Calculated properties

We ran SevenNet-l3i5+D3(BJ) (machine-learned potential) on matlockite-type SrFCl (P4/nmm) and found that its cell volume (Z = 2) is 118.7 Å³.
When KCaBr₂Cl (Cmcm, #63) is calculated with r2SCAN+rVV10, the cell volume is 595.8 Å³ and the number of atoms in the cell is 20.
When C₂H₂Cl₂Cu₂N₃ (Pnna, #52) is calculated with r2SCAN+rVV10, the cell volume is 565.8 Å³, the number of atoms in the cell is 44 and the volume per atom is 12.86 Å³.
When ZrV₅W₂ (I4/mmm, #139) is calculated with HISS, the cell volume is 236.2 Å³ and the number of formula units Z is 2.
When LaAlCO (P4/nmm) is calculated with r2SCAN+D4, the cell volume is 120.0 Å³ and the number of atoms in the cell is 8.
When beta-GaS (P63/mmc) is calculated with LDA, the cell volume is 165.2 Å³ and the number of formula units Z is 4.
When Cu₂HgSiTe₄ (C2, #5) is calculated with r2SCAN, the cell volume is 449.9 Å³ and the number of atoms in the cell is 16.
We ran HSE06 on Bi₂NiO₆ (P4₂/mnm, #136) and found that its cell volume (18 atoms) is 223.9 Å³.
When Ag₂GeSiTe₄ (Fmm2, #42) is calculated with HSE06, the cell volume is 989.6 Å³, the number of atoms in the cell is 32 and the volume per atom is 30.92 Å³.
We ran EAM (force field) on CoPtNi₂ (Pmmm, #47) and found that its cell volume is 46.49 Å³, its number of atoms in the cell is 4 and its volume per atom is 11.62 Å³.
When calcia (P6₃/mmc, #194) is calculated with HSEsol, the cell volume (Z = 2) is 63.84 Å³.
When BeGa₂O₄ (I4̄2d, #122) is calculated with HSEsol, the cell volume (Z = 4) is 275.0 Å³ and the volume per atom is 9.820 Å³.
When Cs₂AgLaCl₆ (Fm3̄m, #225) is calculated with PBEsol, the cell volume is 1266 Å³, the number of formula units Z is 4 and the volume per atom is 31.64 Å³.
When W₃SnS₄Te₄ (P3m1, #156) is calculated with PBE+D3(BJ), the cell volume is 261.2 Å³ and the number of atoms in the cell is 12.
When YNbSi (P4/nmm, #129) is calculated with r2SCAN, the cell volume is 125.2 Å³ and the number of formula units Z is 2.
When tetragonal SrHfO3 (I4/mcm) is calculated with r2SCAN, the cell volume (Z = 4) is 273.5 Å³ and the volume per atom is 13.68 Å³.